{"formula": "zinc palladium arsenide ZnPd5As", "sg": "#123", "xc": "MACE-MPA-0 (machine-learned potential)", "conventional cell volume (Z = 1) [Å³]": 110.5, "volume per atom [Å³]": 15.78}
{"formula": "gallium sulfide GaS2", "sg": "#2", "xc": "PET-OMAD-S+D3(BJ) (machine-learned potential)", "remark": "doubtful: it relaxed to a cell whose proportions differ from the given one's by over 8%", "conventional cell volume [Å³]": 119.8, "number of atoms in the cell": 6}
{"formula": "beryllium zinc telluride BeZnTe2", "sg": "#26", "xc": "DFT-PBEsol", "unit cell volume [Å³]": 198.6, "number of formula units Z": 2}
{"formula": "Al2NP", "sg": "#8", "xc": "MACE-MPA-0+D3(BJ) (machine-learned potential)", "unit cell volume [Å³]": 231.3, "number of formula units Z": 4, "volume per atom [Å³]": 14.46}
{"formula": "NaInSeTe", "sg": "I212121", "xc": "DFT-PBEsol", "unit cell volume [Å³]": 531.3, "number of atoms in the cell": 16}
{"formula": "MgAuInSe2", "sg": "P3m1", "xc": "r²SCAN+rVV10", "volume of the conventional unit cell (Z = 1) [Å³]": 143.4, "volume per atom [Å³]": 28.68}
{"formula": "palladium (Pd)", "xc": "DFT-PBE", "cell volume (4 atoms) [Å³]": 61.09, "volume per atom [Å³]": 15.27}
{"formula": "tungsten titanium silicide WTiSi4", "sg": "#12", "xc": "PET-MAD-S 1.6 (machine-learned potential)", "unit-cell volume (12 atoms) [Å³]": 162.9}
{"formula": "CdZnSi2P4", "sg": "I-42m", "xc": "DFT-r2SCAN", "volume of the unit cell [Å³]": 319.8, "number of atoms in the cell": 16, "volume per atom [Å³]": 19.99}
{"formula": "potassium iron hydride K3Fe2H9", "sg": "#194", "xc": "DFT-r2SCAN", "cell volume V [Å³]": 375.8, "number of formula units Z": 2, "volume per atom [Å³]": 13.42}
{"formula": "cesium platinum boride CsPt2B2", "sg": "#12", "xc": "DFT-r2SCAN", "cell volume V [Å³]": 224.2, "number of atoms in the cell": 10}
{"formula": "α-quartz SiO2", "sg": "P3221", "xc": "BKS (force field)", "volume of the unit cell (9 atoms) [Å³]": 114.5}
{"formula": "scandium iridium nickel germanide ScIrNiGe2", "sg": "#119", "xc": "DFT-PBEsol", "conventional cell volume (Z = 2) [Å³]": 156.1}
{"formula": "nickel diphosphide (NiP2)", "sg": "#58", "xc": "OFR2", "unit cell volume [Å³]": 82.08, "number of formula units Z": 2, "volume per atom [Å³]": 13.68}
{"formula": "Nb4W2SiGe3", "sg": "Amm2", "xc": "DFT-r2SCAN", "conventional cell volume [Å³]": 318.9, "number of formula units Z": 2}
{"formula": "thallium copper iodide TlCuI3", "sg": "#194", "xc": "DFT-PBEsol", "cell volume (10 atoms) [Å³]": 315.5}